Calculated properties

compound  space group  system  method  remark  result
LiZnP  F-43m  -1.5% uniaxial strain along [001]  DFT (PBEsol)  -  E_strained − E_unstrained 1.385 meV/atom; uniaxial stress σ (positive in tension) -1.800 GPa
ordered Cd0.2Zn0.8O  #8  +1.6% biaxial strain in (001), no Poisson relaxation  MACE-MPA-0 (machine-learned potential)  -  E_strained − E_unstrained 5.255 meV/atom; mean in-plane normal stress in the tension-positive convention 3.862 GPa
HfSiC2  R3m  +1% biaxial strain in the (0001) plane  DFT (PBEsol)  -  E_strained − E_unstrained 2.440 meV/atom; mean in-plane normal stress in the tension-positive convention 3.220 GPa
body-centered cubic Ta  -  +1% biaxial strain in (001), no Poisson relaxation  spline MEAM (force field)  -  E_strained − E_unstrained 5.340 meV/atom; mean in-plane normal stress in the tension-positive convention 4.499 GPa
HfNbO8Zr2  #115  uniaxial [100] strain of +3%, laterally clamped  DFT (PBEsol)  -  E_strained − E_unstrained 10.92 meV/atom; uniaxial stress σ (positive in tension) 10.96 GPa
cristobalite-type AsBO4  -  +1.5% biaxial strain in (001), no Poisson relaxation  PBE+D3(BJ)  -  E_strained − E_unstrained 1.264 meV/atom; mean in-plane normal stress in the tension-positive convention 1.522 GPa
Nowotny–Juza LiNZn  -  (111) in-plane biaxial strain of +3%  DFT (PBEsol)  -  E_strained − E_unstrained 12.13 meV/atom; mean in-plane normal stress in the tension-positive convention 6.656 GPa
rhombohedral BaO3Ti  #160  +3% strain applied along the [0001] axis  PET-MAD-S 1.6 (machine-learned potential)  -  E_strained − E_unstrained 7.803 meV/atom; uniaxial stress σ (positive in tension) 6.140 GPa
HfZrSnS6  P3m1  +1.5% biaxial strain in the (0001) plane  PET-OMat-S+D3(BJ) (machine-learned potential)  -  E_strained − E_unstrained 5.010 meV/atom; mean in-plane normal stress in the tension-positive convention 2.332 GPa
AlInN3Sc  #156  uniaxial [0001] strain of +3%, laterally clamped  DFT (PBEsol)  -  E_strained − E_unstrained 12.45 meV/atom; uniaxial stress σ (positive in tension) 12.65 GPa
BGaP2  #115  (001) in-plane biaxial strain of +1%  SevenNet-l3i5 (machine-learned potential)  -  E_strained − E_unstrained 1.765 meV/atom; mean in-plane normal stress in the tension-positive convention 1.886 GPa
GeSiO4  C2221  +1.2% shear strain between [010] and [100]  PET-OMAD-S (machine-learned potential)  -  E_strained − E_unstrained 0.156 meV/atom; tangential stress 0.278 GPa
ThCr2Si2-type BaCu2S2  -  (001) in-plane biaxial strain of -3%  DFT (PBEsol)  -  E_strained − E_unstrained 16.89 meV/atom
ordered Sc0.5Al0.5N  #166  (0001) in-plane biaxial strain of -1.6%  PET-OMAD-S+D3(BJ) (machine-learned potential)  -  E_strained − E_unstrained 8.761 meV/atom; mean in-plane normal stress in the tension-positive convention -9.499 GPa
ordered W0.5Mo0.5O3  #103  (001) in-plane biaxial strain of +0.5%  DFT (LDA)  doubtful: it includes the strain energy of another functional's geometry  E_strained − E_unstrained 1.368 meV/atom
ordered Sn0.5Ge0.5TiO4  #47  -0.8% strain applied along the [001] axis  PBE+U  doubtful: it includes the strain energy of another functional's geometry  E_strained − E_unstrained 4.679 meV/atom